| compound | space group | case | functional | remark | result | experiment |
|---|---|---|---|---|---|---|
| brownmillerite In2O5Sr2 | - | - | r²SCAN | - | n(In 5s) per atom summed over filled states 0.6; centroid of the occupied In 5s PDOS (E_VBM = 0) -5.31 eV; n(In 5p) per atom summed over filled states 0.8; centroid of the occupied In 5p PDOS (E_VBM = 0) -3.23 eV; n(O 2p) per atom summed over filled states 5.1; centroid of the occupied O 2p PDOS (E_VBM = 0) -2.18 eV | - |
| C13H12N2O2 | #9 | - | r2SCAN+rVV10 | - | nearest-neighbour H–O distance 1.02 Å; nearest-neighbour C–H distance 1.08 Å; nearest-neighbour C–O distance 1.22 Å; nearest-neighbour C–N distance 1.34 Å; nearest-neighbour C–C distance 1.38 Å | - |
| Fe3SiV2 | #194 | - | r²SCAN | - | unscreened intraband plasma energy 2.30 eV; unscreened plasma energy (minimum over polarisation directions) 1.91 eV; lowest plasmon energy 20.21 eV; solar energy absorption of an opaque layer 40 %; visible light transmittance of a 10 nm film 16 %; energy width ΔE of the hyperbolic window 0.00 eV | - |
| Cl6Hg2LiRb | #148 | - | HSE | - | computed minimum direct band gap 3.90 eV; computed band gap with SOC 3.85 eV; computed direct gap E_g,dir with spin-orbit coupling included 3.86 eV | - |
| N2S7 | P-1 | - | rev-vdW-DF2 | - | formation energy from the elements 0.23 eV per atom | - |
| Ag2Br3Cl | Pm | - | BEEF-vdW | doubtful: it relaxed to a cell whose proportions differ from the given one's by over 8% | formation energy from the elements -0.43 eV per atom | - |
| pyrite-type PbO2 | Pa-3 | - | r²SCAN | - | pressure coefficient of the highest-frequency mode 5.9 cm-1/GPa; Grüneisen constant of the highest-frequency vibration 1.71; min. Grüneisen γ (modes ≥ 50 cm-1) 0.2; volumetric elastic modulus 161 GPa | PbO2 (rutile type, P42/mnm): bulk modulus 175 GPa |
| Se2SnTi | #166 | - | r²SCAN | - | unscreened intraband plasma energy 4.11 eV; unscreened plasma energy (minimum over polarisation directions) 1.72 eV; lowest plasmon energy 6.95 eV; −ε′/ε″ (633 nm) 0.07; solar energy absorption of an opaque layer 46 % | - |
| GaLa3O | #123 | - | r²SCAN | - | nearest-neighbour La–O distance 2.43 Å; nearest-neighbour La–Ga distance 3.22 Å | - |
| quadruple perovskite Cu3Fe4GdO12 | - | - | r2SCAN+U | - | pressure coefficient of the highest-frequency mode 4.3 cm-1/GPa; Grüneisen constant of the highest-frequency vibration 1.48; min. Grüneisen γ (modes ≥ 50 cm-1) 0.2; volumetric elastic modulus 211 GPa | - |
| AgIn3Ir2 | #123 | on the lattice of Cd3Ir2Ag | GGA-PBEsol | without LO-TO splitting | ω_max(Γ) 188 cm⁻¹ | - |
| Sc5PSe4 | I4/m | - | SevenNet-l3i5 (machine-learned potential) | - | compression modulus 90 GPa | - |
| Mn4RhS8 | #12 | - | r²SCAN | - | maximum on-site magnetic moment 3.63 Bohr magnetons; μ_0M 0.00 T; lowest energy among non-FM spin configurations, referenced to FM -50 meV per magnetic atom | - |
| B2CsO6Ta | #31 | - | r²SCAN | - | electron polaron coupling constant α 3.25; e⁻ polaron binding energy 221 meV; electron polaron mass 1.6 m₀; mean longitudinal optical phonon energy 65 meV | - |
| BeO3Zn2 | #44 | vanadium at the Zn position | HSE | further charges may be stable | triple donor level (3+/2+) above E_v 0.58 eV; triple donor level (3+/2+) below E_c 2.99 eV; double donor level (2+/1+) above E_v 1.36 eV; double donor level (2+/1+) below E_c 2.21 eV | - |
| Co2O9Sr3W | #12 | - | HSE | - | computed band gap 2.27 eV | - |
| Ir(111)–1L-SnS interface | - | - | r2SCAN+rVV10 | the sheet didn't stay whole | work of adhesion W_adh for rigid separation 2.03 J/m2; interlayer distance 2.35 Å; work function Φ of the contact 5.61 eV; vacuum level shift on adding the 2D layer -1.53 eV | - |
| Ta5Ti | #11 | - | r²SCAN | - | atomic volume 17.9 A^3/atom | - |
| Al2V3W3 | #25 | - | r²SCAN | metallic, and in good metals electrons carry most of the heat | K/μ 2.25; longitudinal sound velocity v_L 5.67 km/s; shear wave velocity 3.00 km/s; average speed of sound 3.35 km/s; Θ_D 409 K; glass limit of κ_lat 1.1 W m-1 K-1 | - |
| P4W5 | #87 | - | r²SCAN | - | ω_p 3.86 eV; root mean square (RMS) electron velocity on the Fermi surface 5.34 ×10⁵ m/s; bulk resistivity × electron mean free path 18.0 ×10⁻¹⁶ Ω m²; lowest free-carrier plasma energy 2.67 eV; ħω_p (max) 5.52 eV; resistivity × MFP along the best axis 8.68 ×10⁻¹⁶ Ω m² | - |
| olivine FeO4P | - | - | r2SCAN+U and HSE06 | - | high-frequency dielectric constant 3.56; ionic contribution to the dielectric constant 6.31; refractive index n 1.89; n_max − n_min 0.053; normal-incidence reflectance below the band gap 0.094; electronic part of the polarisability (α_el) 7.56 Å³ per formula unit | refractive index 1.91 (heterosite, at 589 nm, greatest principal value, natural mineral, may contain Mn) |
| Eu2O6S | #15 | - | r²SCAN | - | Re ε_r at 633 nm wavelength 3.5; Im(ε) at 633 nm 1.0 | - |
| S | #58 | (110) facet | r2SCAN+rVV10 | - | surface energy σ 0.13 J/m2 | - |
| Sn4Sr | #63 | - | r²SCAN | - | r.m.s. amplitude of vibration of strontium parallel to the a axis at 298 K 0.127 Å; u_rms(Sr) along b at 298 K 0.123 Å; √⟨u_c²⟩ of Sr at 298 K 0.118 Å; r.m.s. amplitude of vibration of tin parallel to the a axis at 298 K 0.130 Å; u_rms(Sn) along b at 298 K 0.139 Å; √⟨u_c²⟩ of Sn at 298 K 0.134 Å | - |
| CeCu2GdO2Se2 | #99 | - | r²SCAN | - | effective DOS N_v (T = 300 K) 7e+20 cm⁻³; energy offset ΔE to the next same-spin valence band 0.99 eV; depth of the opposite-spin valence-band top below the VBM 1.02 eV | - |
| Nb2PbSn3 | #43 | - | HSE | - | computed band gap 0.00 eV | - |
| B2La3Ni13 | #191 | dilute O_B | r²SCAN | with a chemical potential of -1.02 eV for the replaced atom | solution enthalpy referenced to the pure solute element -1.26 eV | - |
| C18H18Bi2Br6S4 | #2 | - | r2SCAN+rVV10 | - | exfoliation energy 13.2 meV/Å²; exfoliation energy 27 meV/atom; single-layer ionisation potential 5.65 eV | - |
| SnPbSeTe | Pmm2 | - | SevenNet-l3i5 (machine-learned potential) | - | minimum optical phonon frequency ω_min at the Γ point (imaginary modes negative) 18.52 cm⁻¹ | - |
| MoN2Zr | #62 | - | r²SCAN | - | magnetic moment 0.00 Bohr magnetons per atom | - |
| ErAgW2O8 | C2/m | at 600 K | r²SCAN | - | median free path ℓ of the phonons that carry heat 1.9 nm; median group velocity of heat-carrying phonons 1.9 km/s; median relaxation time of heat-carrying phonons 1.3 ps | - |
| RbCaPbF7 | Cmcm | - | r²SCAN | - | EFG tensor eigenvalue V_zz for Rb -4.07 ×10²¹ V/m²; quadrupole asymmetry parameter for rubidium 0.62; modulus of the rubidium nuclear quadrupole coupling e²Qq/h 13.1 MHz; highest-frequency Rb NQR line 6.98 MHz; EFG tensor eigenvalue V_zz for Ca 1.61 ×10²¹ V/m²; quadrupole asymmetry parameter for calcium 0.86 | - |